First-principles data

| Compound | Symmetry | System | Theory | High-energy cut-off of the phonon spectrum [meV] |
|---|---|---|---|---|
| rutile SnO2 | P42/mnm | holes | PBEsol on HSE06 bands | 92 |
| orthorhombic intermetallic SrMgPd | Pnma | - | r²SCAN | 29 |
| cubic Y3AlN (yttrium aluminum nitride) | Pm-3m | - | r²SCAN | 58 |
| orthorhombic intermetallic NiPtCuGa | Pmmm | - | PBEsol + SOC | 32 |
| monoclinic ZrO2 | P21/c | holes | PBEsol on HSE06 bands | 101 |
| Heusler Cu2HfAl | Fm-3m | - | r²SCAN | 36 |
| hexagonal intermetallic LaPdAu4 | P-6m2 | - | r²SCAN | 26 |
| Sc3ZnO | Pm-3m | - | r²SCAN | 63 |
| tetragonal Ti4CO | I41md | - | r²SCAN | 86 |
| tetragonal intermetallic Hf2Ag | I4/mmm | - | r²SCAN | 21 |
| HfAg | P4/nmm | - | r²SCAN | 21 |
| Ti4Ru5Zn | P4/mmm | - | r²SCAN | 47 |
| ZnIn5S8 | F-43m | - | r²SCAN | 41 |
| cubic intermetallic MgCu2 | Fd-3m | - | r²SCAN | 38 |
| orthorhombic ScNi4Si (scandium nickel silicide) | Cmmm | - | r²SCAN | 57 |
| sinoite (Si2ON2) | - | free carriers (electrons) | PBEsol on HSE06 bands | 153 |
| orthorhombic intermetallic La2Ir2Cu | Immm | - | PBEsol + SOC | 28 |
| hexagonal intermetallic TbGa3 | P63/mmc | - | r²SCAN | 26 |
| half-Heusler ZrCoBi | - | p-type conduction | PBEsol on HSE06 bands + SOC | 32 |